DFT results

NaCl-type ThC (1 0 0) surface; DFT (r2SCAN) (remark: on (100), next to C and Th, at a higher saddle than the lowest, with the bond at 1.19 Å); E$_{TS}$(N$_{2}$ dissociation, r²SCAN) 0.54 eV